First-principles data

[DFT-LDA] lead tin arsenide PbSnAs2 [I-42d, tetragonal]: lowest optical phonon at the zone centre (negative if imaginary) = 33.43 cm⁻¹
[vdW-DF2] GeIBr [C2/m, monoclinic]: lowest optical phonon at the zone centre (negative if imaginary) = 29.20 cm⁻¹
[r2SCAN meta-GGA] Na2YBiTe4 [P2/m], +2% biaxial strain in the (100) plane: lowest optical phonon at the zone centre (negative if imaginary) = 39.17 cm⁻¹, mean electronic relative permittivity = 8.517, long-wavelength refractive index (mean over directions) = 2.918
[SevenNet-l3i5 (machine-learned potential)] SbAsO4 [I41/a, tetragonal]: lowest optical phonon at the zone centre (negative if imaginary) = -90.02 cm⁻¹
[DFT (PBEsol)] rhodium copper telluride RhCuTe4 [P2/m, monoclinic]: lowest optical phonon at the zone centre (negative if imaginary) = 66.92 cm⁻¹
[DFT (PBEsol)] Pt2NiCuAl2 [R3m], +4.5% shear strain between [1-100] and [11-20]: lowest optical phonon at the zone centre (negative if imaginary) = 55.87 cm⁻¹
[DFT (PBEsol)] hafnium germanide HfGe [Cmcm, orthorhombic]: lowest optical phonon at the zone centre (negative if imaginary) = 83.13 cm⁻¹
[MACE-MPA-0 (machine-learned potential)] AgNi2VS4 [P-42m]: lowest optical phonon at the zone centre (negative if imaginary) = 46.43 cm⁻¹
[r2SCAN meta-GGA] SnCdLi2Se2Te2 [C2, monoclinic]: lowest optical phonon at the zone centre (negative if imaginary) = 47.89 cm⁻¹, mean electronic relative permittivity = 6.348, long-wavelength refractive index (mean over directions) = 2.520
[HSE06 hybrid DFT] Mg2CoZn2Cu intermetallic [C2/m, monoclinic]: lowest optical phonon at the zone centre (negative if imaginary) = 92.06 cm⁻¹
[DFT (PBEsol)] ordered In0.5Ga0.5Sb0.75As0.25 [P3m1, trigonal], under biaxial strain of -3% in the (0001) plane: lowest optical phonon at the zone centre (negative if imaginary) = 28.12 cm⁻¹
[MACE-MPA-0 (machine-learned potential)] niobium osmium phosphide NbOsP [F-43m, cubic]: lowest optical phonon at the zone centre (negative if imaginary) = 192.3 cm⁻¹